DFT results

TlP5 (Pmc2_1, No. 26) / r2SCAN / vibrational entropy S_vib at T = 50 K 37.2 J/(mol K) / vibrational entropy S_vib at T = 100 K 75.6 J/(mol K) / vibrational entropy S_vib at T = 200 K 138.6 J/(mol K) / vibrational entropy S_vib at T = 298 K 186.6 J/(mol K) / vibrational entropy S_vib at T = 600 K 283.2 J/(mol K) / vibrational entropy S_vib at T = 1000 K 357.6 J/(mol K)
TaVW6 (Cmmm, No. 65) / PBEsol+DMFT / electronic specific heat coefficient C_el/T 7.744 mJ/(mol K²)
Ni5Si (P-62m) / PBEsol+DMFT / electronic specific heat coefficient C_el/T 21.186 mJ/(mol K²)
CoGaGe, (110) slab, ~10 Å thick, indexed on the ordered crystal's axes, outermost Co replaced by Fe / PBEsol+DMFT / electronic specific heat coefficient C_el/T 11.316 mJ/(mol K²)
CaZr5O11 (Cmcm, No. 63) / r2SCAN, harmonic / entropy of lattice vibrations at 298 K at the r2SCAN level 347 J/(mol K) / r2SCAN maximum zone-center phonon frequency without the nonanalytic correction 838 cm^-1 / frequency of the most unstable phonon mode from r2SCAN (negative, or 0 if all modes are stable) 0 cm^-1 / lowest zone-center optical phonon frequency from r2SCAN (imaginary modes shown as negative) 45 cm^-1 / mean vibrational frequency from the r²SCAN functional 345 cm^-1 / zero-point energy (r2SCAN) 64.1 meV/atom
Mn4O7F (C2, No. 5) / r2SCAN+U / energy above the ground-state hull 49 meV/atom / total density of states (TDOS) at E_F 0.13 per eV per atom / bare Sommerfeld coefficient 3.6 mJ/(mol K²) / density ρ 5.08 g/cm3
LaAuTe2 (Pbcm, No. 57) / r2SCAN+rVV10 / vibrational entropy S_vib at T = 50 K 41.2 J/(mol K) / vibrational entropy S_vib at T = 100 K 91.2 J/(mol K) / vibrational entropy S_vib at T = 200 K 154.0 J/(mol K) / vibrational entropy S_vib at T = 298 K 192.8 J/(mol K) / vibrational entropy S_vib at T = 600 K 261.6 J/(mol K) / vibrational entropy S_vib at T = 1000 K 312.4 J/(mol K)
Mg2Fe3In (R-3m, No. 166) / PBEsol+DMFT / electronic specific heat coefficient C_el/T 127.26 mJ/(mol K²)
ScHfSn (P4/nmm, No. 129) / r2SCAN / energy above the ground-state hull 6 meV/atom / atomization energy per atom 5.11 eV per atom / total density of states (TDOS) at E_F 0.52 per eV per atom / bare Sommerfeld coefficient 3.66 mJ/(mol K²) / density ρ 8.12 g/cm3 / SOC-corrected formation energy -0.558 eV per atom
LaCuAl2 (Cmcm) / r2SCAN / energy above the ground-state hull 18 meV/atom / atomization energy per atom 4.21 eV per atom / total density of states (TDOS) at E_F 0.62 per eV per atom / bare Sommerfeld coefficient 5.88 mJ/(mol K²) / density ρ 5.06 g/cm3
Ga3AlBAs5 (Imm2, No. 44) / PBEsol / softest optical mode frequency at q = 0 (negative if unstable) 59.58 cm^-1 / coefficient of linear expansion at 300 K averaged over the three principal axes 4.745 ppm/°C / Grüneisen constant γ at 300 K 0.628 / isobaric heat capacity at 300 K 223.4 J/(mol K) / S(298.15 K) 298.7 J/(mol K)
VW3 (Fm-3m, No. 225), (110)-oriented surface, 4.4 Å thin film / PBEsol+DMFT / electronic specific heat coefficient C_el/T 9.236 mJ/(mol K²)
ZnTiF6 (R-3, No. 148) / r2SCAN / vibrational entropy S_vib at T = 50 K 14.4 J/(mol K) / vibrational entropy S_vib at T = 100 K 52.8 J/(mol K) / vibrational entropy S_vib at T = 200 K 129.6 J/(mol K) / vibrational entropy S_vib at T = 298 K 190.4 J/(mol K) / vibrational entropy S_vib at T = 600 K 316.0 J/(mol K) / vibrational entropy S_vib at T = 1000 K 414.4 J/(mol K)
Y6PdSb2 (P-62m, No. 189) / r2SCAN+rVV10 / energy above the ground-state hull 0.0 meV/atom / atomization energy per atom 4.88 eV per atom / total density of states (TDOS) at E_F 0.62 per eV per atom / bare Sommerfeld coefficient 13.14 mJ/(mol K²) / density ρ 5.95 g/cm3 / SOC-corrected formation energy -0.868 eV per atom
Ti3GaC4 (Pm-3m) / r2SCAN, harmonic, at constant volume / constant-volume heat capacity at 298 K (r2SCAN, harmonic approximation) 146.4 J/(mol K)
Ti2CoIr (Fm-3m, No. 225) / r2SCAN / energy above the ground-state hull 0.0 meV/atom / atomization energy per atom 6.04 eV per atom / total density of states (TDOS) at E_F 0.58 per eV per atom / bare Sommerfeld coefficient 5.48 mJ/(mol K²) / density ρ 10.12 g/cm3 / SOC-corrected formation energy -0.736 eV per atom